Ni3SnSe2S2 (space group C2) by r2SCAN meta-GGA -> main component Vzz of the EFG tensor at Sn 2.93 ×10²¹ V/m², Sn quadrupolar asymmetry parameter ηQ 0.13, main component Vzz of the EFG tensor at Se 21.5 ×10²¹ V/m², Se quadrupolar asymmetry parameter ηQ 0.20, main component Vzz of the EFG tensor at S 9.09 ×10²¹ V/m², S quadrupolar asymmetry parameter ηQ 0.23